DFT results

When AlGaSb2 [C222] is calculated with DFT (PBEsol), the volume of the unit cell is 547.1 Å³ and the number of formula units Z is 6.
We ran SevenNet-l3i5 (machine-learned potential) on NaBaBi [P-62m] and found that its volume of the unit cell (9 atoms) is 340.3 Å³.
When Ho4PtCu3 [Im-3m] is calculated with r2SCAN meta-GGA, the volume of the unit cell is 322.1 Å³ and the number of atoms in the cell is 16.
We ran HSE06 hybrid DFT on CaZr2Co2 [I4/mmm] and found that its volume of the unit cell (Z = 2) is 197.3 Å³.
We ran r2SCAN+U on Sr10CuFe4O20 [I4/m] and found that its volume of the unit cell is 919.1 Å³ and its number of atoms in the cell is 70.
We ran r2SCAN+rVV10 on BiOI [Pnma] and found that its volume of the unit cell is 305.4 Å³ and its number of formula units Z is 4.
When AgGe2P3 [Imm2] is calculated with r2SCAN meta-GGA, the volume of the unit cell is 250.8 Å³ and the number of formula units Z is 2.
When CdMg2S2O [Cm] is calculated with r2SCAN meta-GGA, the volume of the unit cell (24 atoms) is 464.8 Å³.
When RbIn4 [I4/mmm] is calculated with r2SCAN meta-GGA, the volume of the unit cell is 309.7 Å³ and the number of atoms in the cell is 10.
When Sr4FeCuZn2Ge4 [P3m1] is calculated with r2SCAN meta-GGA, the volume of the unit cell is 290.6 Å³ and the number of formula units Z is 1.
When B2 VRu [Pm-3m] is calculated with PBE+SOC, the volume of the unit cell is 27.08 Å³, the number of atoms in the cell is 2 and the volume per atom is 13.54 Å³.
We ran r2SCAN+rVV10 on ScIn3Te6 [R3] and found that its volume of the unit cell (hexagonal axes, Z = 3) is 953.1 Å³.
We ran rev-vdW-DF2 on La4SnS3 [I4/mmm] and found that its volume of the unit cell is 449.0 Å³ and its number of formula units Z is 2.
We ran DFT (PBE) on Cd3B2Sn3C2 [P-6m2] and found that its volume of the unit cell is 181.7 Å³ and its number of atoms in the cell is 10.
We ran r2SCANh on Cu2ZnIn2Se5 [Cm] and found that its volume of the unit cell (20 atoms) is 482.8 Å³.
When moissanite-6H (SiC) is calculated with PBE+D3(BJ), the volume of the unit cell is 123.3 Å³, the number of formula units Z is 6 and the volume per atom is 10.28 Å³.
We ran r2SCAN meta-GGA on YIn5As6 [Cm] and found that its volume of the unit cell (24 atoms) is 706.6 Å³ and its volume per atom is 29.44 Å³.
We ran PET-OMAD-S (machine-learned potential) on wurtzite BeO [P63mc] and found that its volume of the unit cell is 27.51 Å³ and its number of atoms in the cell is 4.
We ran r2SCANh on gray As (remark: it relaxed far from the starting structure) and found that its volume of the unit cell (hexagonal axes, 6 atoms) is 169.7 Å³.
We ran r2SCAN+rVV10 on Hg3BeSe4 [I-42m] and found that its volume of the unit cell is 405.3 Å³, its number of atoms in the cell is 16 and its volume per atom is 25.33 Å³.
When Be2Mg3Se2Te3 [R3m] is calculated with r2SCAN meta-GGA, the volume of the unit cell (hexagonal axes) is 791.8 Å³ and the number of formula units Z is 3.
When cubic Laves phase ScCo2 is calculated with DFT (PBE), the volume of the unit cell is 328.1 Å³ and the number of atoms in the cell is 24.
When Ta2IrB3 [Cmcm] is calculated with DFT (PBE), the volume of the unit cell is 261.8 Å³ and the number of atoms in the cell is 24.
When Cd6Se3STe2 [C2] is calculated with r2SCAN+D4, the volume of the unit cell is 717.1 Å³ and the number of atoms in the cell is 24.
When beta-MgSO4 is calculated with PBE0, the volume of the unit cell is 276.0 Å³, the number of atoms in the cell is 24 and the volume per atom is 11.50 Å³.
When CdF2 [P42/mnm] is calculated with r2SCAN meta-GGA, the volume of the unit cell is 91.55 Å³ and the number of formula units Z is 2.
When cubic SrRuO3 is calculated with HSE06 hybrid DFT, the volume of the unit cell (Z = 1) is 60.07 Å³.
When SbAlPAs [P3m1] is calculated with DFT (PBEsol), the volume of the unit cell (Z = 1) is 107.0 Å³.
We ran r2SCAN meta-GGA on Th3AuC [Cmcm] and found that its volume of the unit cell (20 atoms) is 494.2 Å³.
We ran r2SCAN+rVV10 on ZrS2Br12 [R-3m] and found that its volume of the unit cell (hexagonal axes, 45 atoms) is 1663 Å³.
When Pb2BiTaO6 [P4/mmm] is calculated with DFT (PBE), the volume of the unit cell is 156.1 Å³, the number of atoms in the cell is 10 and the volume per atom is 15.61 Å³.
When Ca3Pm3TlGeN2 [R-3m] is calculated with r2SCAN+rVV10, the volume of the unit cell (hexagonal axes, Z = 3) is 696.0 Å³.